Simulation summary

[r²SCAN] BaCoGe2 (Cmcm, #63): (ρλ)_max (worst transport axis) = 147 ×10⁻¹⁶ Ω m²
[r²SCAN with spin–orbit coupling] Cs4PoSe (P4/mmm): band gap E_g including spin-orbit coupling (r2SCAN) = 1.53 eV
[r²SCAN with spin–orbit coupling] Ba4Bi2O (I4mm, #107): valence-band spin splitting = 0.00 meV, energy separation of the spin-split conduction bands = 0.00 meV
[rVV10] C10H12N2Te4 (P-1, #2) (remark: doubtful): electron band mass = 2.45 m₀
[HSE] MnO8Os2 (P-1, #2): computed electronic band gap = 1.11 eV
[r²SCAN+rVV10 with HSE06 band edges] trigonal GeO2(10-11) contacted by LaNi2(110) (remark: this method failed a lab check: a barrier's change between two metals on one substrate): Schottky barrier to the conduction band = 0.27 eV, Schottky barrier to the valence band = 5.16 eV
[BEEF-vdW] Co5IrSc6 (Cmmm, #65): net magnetic moment μ = 0.09 μB/atom
[r²SCAN with HSE06 band edges] O10Si3SrY2 (P-1, #2), Mg_Y, Wyckoff 2i, at 0.34 0.24 0.69 in direct coordinates (remark: further charges may be stable): ZPL energy for electron capture by the 0 charge state = 4.94 eV, reorganization energy for electron capture by the q = 0 defect = 1.37 eV, average phonon energy for electron capture in charge state 0 = 73 meV, lower bound to the Huang-Rhys S factor for electron capture at a centre in charge state 0 = 18.9, classical electron capture barrier for charge state 0 = 2.32 eV, E_em (radiative e⁻ capture, initial charge 0) = 3.57 eV
[HSE] CrB-type YGe (Cmcm), +2.4% shear strain between [010] and [100]: min. optical phonon freq. at Γ (imag. as negative) = 110.1 cm⁻¹
[r²SCAN] Co5CuS8 (F-43m, #216): B_0 = 116 GPa
[GW (G0W0@HSE06)] Al4As5Ga2P (P3m1, #156): strong-absorption edge at α = 10 × 10⁴ cm⁻¹ = 3.607 eV, reflectance at 589 nm = 25.71 %, refractive index n (λ = 589 nm) = 3.057, extinction coefficient k at 589 nm = 0.000, refractive index n (λ = 193 nm) = 2.342, extinction coefficient k at 193 nm = 3.115
[GGA-PBEsol] Ag3NbTaW (Pm, #6): min. optical phonon freq. at Γ (imag. as negative) = 30.28 cm⁻¹
[r²SCAN] CaN2Si (P2_1/c, #14): elastic stiffness C44 = 52.6 GPa, elastic stiffness C55 = 59.7 GPa, elastic stiffness C66 = 28.8 GPa, elastic stiffness C15 = 12.5 GPa, elastic stiffness C25 = 11.7 GPa, elastic stiffness C35 = -30.5 GPa
[r²SCAN+U] CuMnO8P2 (P2_1/m, #11): density = 3.52 g/cm^3
[r²SCAN] O6PbPtTe (P-31c, #163): electron band mass = 1.60 m₀
[r²SCAN] Ca2Sb3Zn2 (C2/m, #12): r2SCAN band gap before spin-orbit correction = 0.24 eV
[r²SCAN] Sr2CuIn3 (Fmmm): imaginary part of the dielectric constant due to interband transitions at 0.5 eV = 47, imaginary part of the dielectric constant due to interband transitions at 0.75 eV = 31, imaginary part of the dielectric constant due to interband transitions at 1 eV = 26, imaginary part of the dielectric constant due to interband transitions at 1.25 eV = 21, imaginary part of the dielectric constant due to interband transitions at 1.5 eV = 17, imaginary part of the dielectric constant due to interband transitions at 2 eV = 13
[r²SCAN] CsNaTc2O8 (R-3m): in-plane (ab) hole effective mass = 5.6 m₀, c-axis hole mass m_h,c = 8.9 m₀
[r²SCAN] Ti3W (Fm-3m, #225), W 4f core electrons, reference: tungsten, in space group 229: BE relative to E_F = 30.10 eV, core-level binding energy shift = -1.30 eV, core-level shift in the initial-state approximation = -1.09 eV, final-state relaxation component of ΔBE = -0.22 eV
[r²SCAN+rVV10] AgInTe4Zn2 (I-4, #82): modulus of rigidity (G) = 19 GPa, E = 50 GPa
[r²SCAN] Al5Cu5Sr2 (Amm2, #38): ρ_ph(300 K) along the best-conducting direction (r2SCAN, SOC-corrected where applicable) = 28.15 μΩ-cm
[r²SCAN+rVV10] AsBiS4 (P2_1, #4): density = 4.42 g/cm^3, energy above the lowest-energy combination of other phases = 72 meV atom⁻¹, energy of cohesion = 3.17 eV/atom
[r²SCAN] Al2B2O7Pb(0001) slab (R32, #155): specific surface energy = 0.42 J/m2
[r²SCAN+rVV10] HgNa2SnTe4 (C2, #5): mean atoms-in-molecules (AIM) basin volume for Na = 11.6 Å³, mean atoms-in-molecules (AIM) basin volume for Hg = 29.8 Å³, mean atoms-in-molecules (AIM) basin volume for Sn = 25.9 Å³, mean atoms-in-molecules (AIM) basin volume for Te = 54.8 Å³